DFT (r2SCAN) predicts that NiPt(CN)6 (nickel(II) hexacyanoplatinate(IV)) in Fm-3m, cubic has a volume of 20.1 Å³/atom.
DFT (r2SCAN) predicts that BaSrPBr in R3m, rhombohedral has a volume of 34.7 Å³/atom.
DFT (r2SCAN) predicts that PtAu7Zn4 in P-1, triclinic has a volume of 17.1 Å³/atom.
DFT (r2SCAN) gives Zr6Al7 in R-3m, rhombohedral a volume of 18.8 Å³/atom.
DFT (r2SCAN) gives Ru3Sb in P63/mmc, hexagonal a volume of 15.1 Å³/atom.
PET-OMAD-S (machine-learned potential) gives HfTaTiSi6 in P2 a volume of 14.6 Å³/atom.
DFT (r2SCAN) gives TiP (titanium(III) phosphide) in P63/mmc, hexagonal a volume of 15.5 Å³/atom.
DFT-PBEsol gives Rb2TlRuF6 in Fm-3m, cubic a volume of 18.8 Å³/atom.
PET-OMat-S (machine-learned potential) predicts that WGeSi in C2/c, monoclinic has a volume of 14.6 Å³/atom.
vdW-DF-cx gives LaNiAs in P63/mmc, hexagonal a volume of 20.2 Å³/atom.
DFT (r2SCAN) predicts that NaNbN2 in R-3m, rhombohedral has a volume of 12.0 Å³/atom.
DFT-PBEsol predicts that Y2Pt4PbGe in P-3m1 (1 + 1 superlattice) has a volume of 19.4 Å³/atom.
EAM (force field) predicts that TaPt in P4/nmm (remark: doubtful: it relaxed to a cell whose proportions differ from the given one's by over 8%) has a volume of 17.2 Å³/atom.
AM05 predicts that Rb2LiAlF6 in P-3m1, trigonal has a volume of 15.4 Å³/atom.
DFT (r2SCAN) predicts that Cu2HgSiS2Se2 in Fmm2, orthorhombic has a volume of 20.9 Å³/atom.
PET-OMat-S (machine-learned potential) predicts that LaCrF6 in Fm-3m, cubic has a volume of 19.6 Å³/atom.